Calculated properties

orthorhombic MnTi$_2$Hf in Immm, no. 71 by DFT-r2SCAN => absorption cross section per particle volume (C$_{abs}$/V) for a small sphere immersed in water, 400 to 700 nm 9.8 μm²/μm³, absorption cross section per particle volume (C$_{abs}$/V) for a small sphere immersed in water, 700 to 1350 nm 4.0 μm²/μm³
tetragonal RuCoZrSc in P4mm, no. 99 by DFT-r2SCAN => absorption cross section per particle volume (C$_{abs}$/V) for a small sphere immersed in water, 400 to 700 nm 11 μm²/μm³, absorption cross section per particle volume (C$_{abs}$/V) for a small sphere immersed in water, 700 to 1350 nm 5.1 μm²/μm³